DFT results

We ran DFT (r2SCAN) on ReLiO4 (Fd-3m) and found that its unit cell volume is 652.3 Å³ and its number of atoms in the cell is 48.

We ran MACE-MPA-0+D3(BJ) (machine-learned potential) on LiCsSeO4 (F-43m) and found that its unit cell volume is 548.3 Å³, its number of formula units Z is 4 and its volume per atom is 19.58 Å³.

When GaY (Cmcm) is calculated with rVV10, the unit cell volume is 194.4 Å³ and the number of formula units Z is 4.

When SnIn2ZnP4 (I-4) is calculated with r2SCAN+rVV10, the unit cell volume is 381.9 Å³ and the number of atoms in the cell is 16.

We ran DFT (r2SCAN) on half-Heusler CoTiSb and found that its unit cell volume (12 atoms) is 200.5 Å³ and its volume per atom is 16.71 Å³.

When Bi3Y4Te (I4/mmm) is calculated with rev-vdW-DF2, the unit cell volume (16 atoms) is 488.2 Å³.

When Hf2RuKO6 (C2/m) is calculated with DFT-PBE, the unit cell volume (Z = 2) is 305.9 Å³.

When VZrN2 (P-6m2) is calculated with MACE-MPA-0 (machine-learned potential), the unit cell volume is 41.45 Å³, the number of formula units Z is 1 and the volume per atom is 10.36 Å³.

When Sn2CdHgBa4 (R-3m) is calculated with DFT (LDA), the unit cell volume (hexagonal axes, 24 atoms) is 819.1 Å³.

When NiHf2Si2 (C2/m) is calculated with r2SCAN+rVV10, the unit cell volume (20 atoms) is 306.9 Å³.

We ran HSE06+D3(BJ) on As2SO (P-1) and found that its unit cell volume is 156.5 Å³ and its number of atoms in the cell is 8.

When Ga2AlN3 (P3m1) is calculated with DFT-PBE, the unit cell volume is 68.33 Å³, the number of formula units Z is 1 and the volume per atom is 11.39 Å³.

We ran PBEsol+D3 on KClF2 (R-3m) and found that its unit cell volume (hexagonal axes) is 205.9 Å³ and its number of atoms in the cell is 12.

When Te4Bi3AsSe2 (Cm) is calculated with HSE06+D3(BJ), the unit cell volume (20 atoms) is 583.5 Å³.

We ran DFT-PBEsol on AuSr2LiO4 (P4/mmm) and found that its unit cell volume is 109.3 Å³ and its number of atoms in the cell is 8.

We ran r2SCAN+U on Fe3Li2SbO8 (Cc) and found that its unit cell volume is 593.0 Å³, its number of formula units Z is 4 and its volume per atom is 10.59 Å³.